DFT results

Er3CoSi3 [C2/m] | PBE | cell volume (Z = 4) 534.2 Å³ | volume per atom 19.08 Å³
C [R-3] | r²SCAN | cell volume (hexagonal axes) 135.0 Å³ | number of atoms in the cell 24
Ta2TiBi [Cmcm] | PET-MAD-S 1.6 (machine-learned potential) | cell volume (Z = 4) 315.9 Å³
nickel monoboride [Pnma] | PBE | cell volume (8 atoms) 64.96 Å³